DFT results

* Br1 Cs1 F1 (space group I4/mmm, tetragonal): r2SCAN+rVV10 per-atom electron population of the occupied Cs(5p) states 5.9, VBM-referenced center of mass of the occupied Cs 5p partial DOS -6.01 eV, per-atom electron population of the occupied Br(4p) states 5.0, VBM-referenced center of mass of the occupied Br 4p partial DOS -1.75 eV, per-atom electron population of the occupied F(2p) states 5.8, VBM-referenced center of mass of the occupied F 2p partial DOS -1.50 eV
* Bi6 Hf1 O16 P2 (space group C2, monoclinic), F at the O position (FO), 2b (0 0.76 0.5), allowed μ_i giving the lowest defect E_form: r2SCAN with HSE06 band edges defect formation energy E^f for a mid-gap Fermi level -0.11 eV
* SrIr3P2 (space group C2/m): r²SCAN DOS at E_F 0.35 per eV per atom
* Cd1 N3 O6 Tl1 (space group R3, rhombohedral): r2SCAN shifted to the HSE06 gap threshold energy for direct absorption of 1 per micrometer 3.93 eV, calculated absorption edge offset above E_g 0.07 eV, threshold energy for direct absorption of 10 per micrometer 4.87 eV, absorption coefficient at 589 nm from direct transitions 0.00 per μm, ideal PCE at 0.5 μm absorber thickness (direct transitions only) 0.1 %
* intermetallic GaMnRh2 (space group P4/mmm, tetragonal): WC net magnetization 1.02 μ_B/atom
* francium plutonium iodide Fr2PuI6 (space group Fm-3m, cubic): r2SCAN+U E above hull 0.0 meV/atom, crystallographic density D_x 5.46 g/cm^3
* As1 Te1 Th1 (space group P4/nmm, tetragonal): HSE06 calculated band gap with SOC 0.00 eV
* strontium calcium zinc phosphide SrCaZnP2 (space group Cmc21, orthorhombic): PBEsol (remark: without LO-TO splitting) maximum zone-center phonon frequency (no LO-TO splitting) 296 cm^-1
* Ge1 O2 Sn1 (space group P4/nmm, tetragonal): HSE06 calculated minimum vertical band gap 2.655 eV
* lithium niobium vanadium oxide Li3Nb4VO12 (space group P1, triclinic): r²SCAN mean imaginary relative permittivity ε″ due to interband transitions in the 800–2500 nm range 5.4, average C_abs/V of a small sphere in water (λ = 700–1350 nm) 9.0 μm² per μm³, average C_abs/V of a small sphere in water (λ = 400–700 nm) 8.0 μm² per μm³
* C4H8F4MoN2O4Zn (space group P3121): r2SCAN+rVV10 m_h* (ab plane) 2.3 mₑ, hole eff. mass (c direction) 16 mₑ
* Ni3Sb (space group I4/mmm): PBEsol elastic stiffness constant C13 169.9 GPa, elastic stiffness constant C33 241.8 GPa, elastic stiffness constant C44 74.47 GPa, Voigt-Reuss-Hill Poisson ratio ν_VRH 0.360, polycrystalline longitudinal sound velocity 5.242 km/s, polycrystalline transverse sound velocity 2.451 km/s
* Fr6PoO6 (space group R-3): r2SCAN+rVV10 shifted to the HSE06 gap n(0) 2.00, high-frequency dielectric constant ε_∞ 4.00, 589 nm refractive index 2.09, long-wavelength birefringence 0.003, Δn(589 nm) 0.004, threshold energy for direct absorption of 1 per micrometer 2.86 eV
* hafnium nitride Hf4N3 (space group R3m, rhombohedral): HSE06 maximum absolute site-projected moment within Hf spheres 0.11 Bohr magnetons
* F4 O1 Ta2 (space group Im-3m, cubic): r²SCAN rms group velocity of electrons at the Fermi energy 2.52 10⁵ m/s
* scandium selenide ScSe5 (space group Cmcm, orthorhombic): r²SCAN modulus of rigidity (G) 8 GPa, Young's modulus (Y) 21 GPa
* Hg1 Mg1 Se1 Te1 (space group P3m1, trigonal): r²SCAN softest optical mode frequency at q = 0 (negative if unstable) 19.09 cm^-1
* BaLaCuSi3 (space group Fmmm): r²SCAN per-atom electron population of the occupied Cu(3d) states 9.7, barycentre of the filled part of the Cu 3d band referenced to the Fermi energy -3.42 eV, per-atom electron population of the occupied Si(3p) states 3.2, barycentre of the filled part of the Si 3p band referenced to the Fermi energy -2.70 eV
* tantalum cobalt arsenide Ta4Co5As5 (space group I-4, tetragonal), Sn at the As position (SnAs), 8g (0.09, 0.21, 0.75): r2SCAN with HSE06 band edges (remark: further charges may be stable) E_ZPL (hole capture, initial charge -1) 0.95 eV, lattice reorganization energy λ (h⁺ capture, initial q = -1) 0.25 eV, mean phonon energy of the q → q + 1 hole-capture transition with q = -1 27 meV, lower bound on the Huang–Rhys factor S for hole capture in charge state -1 9.2, classical hole capture barrier (q = -1) 0.48 eV, PL peak position for radiative hole capture by the -1 charge state 0.70 eV
* intermetallic Mn2NiAl3 (space group P4/mmm, tetragonal): PBEsol polycrystalline transverse sound velocity 3.933 km/s, Θ_D (elastic) 563.2 K
* La3InS6 (space group P21212): r²SCAN electron Fröhlich coupling constant 1.55, electron polaron binding energy 53 meV, electron polaron mass 0.89 mₑ, valence-band Fröhlich constant 2.16, stabilisation energy of the hole polaron 74 meV, polaron-renormalized hole effective mass 1.9 mₑ
* Tl2ZnI4 (space group P21): r2SCAN+rVV10 and r2SCAN elastic modulus c46 -0.6 GPa
* hafnium trisulfide (HfS3) (space group P21/m, monoclinic): Boltzmann equation in r2SCAN+rVV10 fractional contribution of intermode tunnelling to κ_ph at T = 300 K from the phonon Boltzmann equation in r2SCAN 0.76 %, κ_ph anisotropy ratio (max/min, 300 K, r2SCAN-BTE) 15.06, lattice thermal conductivity along the least conductive direction at 300 K (dispersion-corrected r2SCAN) 1.62 W/m·K, average frequency-normalised phonon broadening at 300 K from r2SCAN including dispersion interactions 1.3 %, average κ_L at 300 K (BTE, r2SCAN) 12.37 W/m·K
* Ni3Mn(PO4)4 (space group Pm): r2SCAN+U magnetization 0.32 T, degree of spin polarisation at the Fermi energy 100 %
* Cd4Se2STe (space group Cmmm): PBEsol (remark: doubtful) softest optical mode frequency at q = 0 (negative if unstable) -40.75 cm^-1
* zirconium tin sulfide Zr2SnS6 (space group P-3m1, trigonal), under biaxial strain of -1.2% in the (0001) plane: rev-vdW-DF2 electron effective mass m* 0.50 mₑ
* N2H9InP2O8 (space group Fdd2): r²SCAN E above hull 0.0 meV/atom, cohesion energy 4.24 eV/atom, crystallographic density D_x 2.89 g/cm^3
* intermetallic CaLaPt2 (space group Amm2, orthorhombic): r²SCAN color coordinate L* 74, colour parameter a* 0.00, b* coordinate in CIELAB colour space -2, CIELAB chroma C* 2
* PdPt5As (space group P4/mmm): r²SCAN per-atom electron population of the occupied Pd(4d) states 9.2, barycentre of the filled part of the Pd 4d band referenced to the Fermi energy -2.81 eV, per-atom electron population of the occupied Pt(5d) states 9.0, barycentre of the filled part of the Pt 5d band referenced to the Fermi energy -3.24 eV, per-atom electron population of the occupied As(4s) states 1.6, barycentre of the filled part of the As 4s band referenced to the Fermi energy -12.83 eV
* manganese titanium telluride MnTi3Te6 (space group R-3, rhombohedral): r²SCAN compression modulus 40 GPa
* lanthanum sodium sulfide La5NaS8 (space group I-4, tetragonal): PBEsol (remark: without LO-TO splitting) maximum zone-center phonon frequency (no LO-TO splitting) 282 cm^-1
* sodium carbide (NaC) (space group Immm, orthorhombic): G0W0+BSE ground-state direct-exciton binding energy 1.564 eV, lowest bright exciton energy 5.678 eV, n at 589 nm including e–h interaction 1.682